First-principles data

TiCsSe2 (C2/c) | r2SCAN+rVV10 | electron density-of-states effective mass 5.8 m0 | N_c at 300 K 3.5e+20 cm^-3 | ΔE to next CB (same spin) 0.14 eV | hole effective mass 6.6 m0 | hole density-of-states effective mass 13 m0 | effective density of states in the valence band at 300 K 1.2e+21 cm^-3
Sc2SbN (P4/nmm) | DFT-r2SCAN | mean Bader charge on scandium atoms 1.74 e | mean Bader charge on antimony atoms -1.60 e | mean Bader charge on nitrogen atoms -1.87 e
BiIn2SbTe6 (Cm) | optB88-vdW | calculated band gap E_g 0.00 eV
Ba3Al2Si2 (Immm), (011) surface, ending in Ba over Si | DFT-r2SCAN | WF 2.13 eV
BaVSi2O7 (I4/m) | r2SCAN+U shifted to the HSE06 gap | refractive index in the long-wavelength limit 1.75 | ε_∞ 3.06 | refractive index n (λ = 589 nm) 1.77 | long-wavelength birefringence 0.118 | optical anisotropy Δn (589 nm) 0.126 | Abbe number (ν_d) 53 [expt.: BaVSi2O7 (suzukiite): refractive index 1.739 (at 589 nm, single value)]
TiTaO4 (P-421m) | r2SCAN+U | average volume per atom 11.4 Å^3/atom
ZnNi5Sc6 (Cmmm) | DFT-r2SCAN | plasma energy ħω_p 5.25 eV | √⟨v_F²⟩ 5.05 ×10⁵ m/s | ρλ 9.34 ×10⁻¹⁶ Ω m² | min. plasma freq. 5.07 eV | maximum Drude plasma frequency 5.39 eV | resistivity × MFP along the best axis 8.90 ×10⁻¹⁶ Ω m²
PaTh4O10 (I4/m) | DFT-r2SCAN | ab-plane hole mass 9.3 m0 | c-axis hole effective mass 4.8 m0
C14H12BrNO (P-1) | r2SCAN+rVV10 | closest H–N contact distance 1.01 Å | closest C–H contact distance 1.08 Å | closest C–O contact distance 1.23 Å | closest C–N contact distance 1.36 Å | closest C–C contact distance 1.38 Å | closest C–Br contact distance 1.90 Å
Ca2TeS (R-3m) | r2SCAN+rVV10 | incompressibility 51 GPa
Ta4NbTe4 (I4/m) | MACE-MPA-0 (machine-learned potential) (remark: doubtful: the cell and its end members may not have kept one structure) | mixing enthalpy with respect to I4/m Nb5Te4 and I4/m Ta5Te4 23.33 meV/atom
Pb3S2Se (C2/c), -2.4% biaxial strain in the (001) plane | r2SCAN+rVV10 | strain energy E_s 8.089 meV/atom | average in-plane stress (σ_xx + σ_yy)/2 (tensile > 0) -2.028 GPa
Zn2Mg3Se5 (I-4m2), uniaxial strain ∥ [110]: +3%, transverse dimensions constant | HISS | calculated direct gap E_g,dir 3.262 eV
Sn3Pt4SrBa2 (P-4m2) | DFT-r2SCAN | Ba 5p orbital occupancy per atom 6.0 | DOS-weighted average of E − E_F over occupied Ba 5p states -13.70 eV | Pt 5d orbital occupancy per atom 9.3 | DOS-weighted average of E − E_F over occupied Pt 5d states -3.03 eV | Sn 5s orbital occupancy per atom 1.6 | DOS-weighted average of E − E_F over occupied Sn 5s states -7.55 eV
double perovskite AlSr2SbO6 | r2SCAN+rVV10 | formation energy per atom -2.87 eV per atom
LaSn3(100) on Nb2B3(010), fit 2 | r2SCAN+rVV10 | work of separation per unit area 2.98 J m-2 | shortest interfacial contact distance 2.77 Å | interfacial contact potential 0.265 eV